Calculated properties

GGA-PBEsol gives AgZn2GaSe4 (space group I-42m) a lowest optical phonon at the zone centre (negative if imaginary) of 44.71 cm⁻¹.

r2SCAN+rVV10 gives C10H12Br6N4O (space group Fdd2) a nearest neighbours (H–O) of 0.99 Å, a nearest neighbours (H–N) of 1.03 Å, a nearest neighbours (C–H) of 1.08 Å, a nearest neighbours (C–N) of 1.32 Å, a nearest neighbours (C–C) of 1.39 Å and a nearest neighbours (C–Br) of 1.90 Å.